Calculated properties

Q: What does DFT (r2SCAN) give for PtCaSi [P213]?
A: The elastic modulus c11 is 109 GPa, the elastic modulus c12 is 83.2 GPa and the elastic modulus c44 is 34.5 GPa.

Q: What does DFT (r2SCAN) give for BaCu2GeS4 [P3121]?
A: The crystal density is 4.47 g/cc, the energy above the lowest-energy combination of other phases is -3 meV per atom and the atomisation energy per atom is 4.16 eV atom⁻¹.
In the lab, BaCu2GeS4 (trigonal) shows a density of 4.32 g/cm³ (experimental density).

Task: estimate the r2SCAN+rVV10 result for Ir2RhNi2 [Cm].
Answer: photon-energy span of the hyperbolic band 0.00 eV, C* value in CIELAB colour space 2, lightness L* 90, color coordinate a* 0.00, b* 2 and lowest of the three principal plasma energies 3.90 eV

Q: What does DFT (r2SCAN) give for CoNdSi3 [I4mm]?
A: The single-axis rms displacement u_rms (Nd, 0 K) is 0.033 angstrom, the single-axis rms displacement u_rms (Co, 0 K) is 0.037 angstrom and the single-axis rms displacement u_rms (Si, 0 K) is 0.051 angstrom.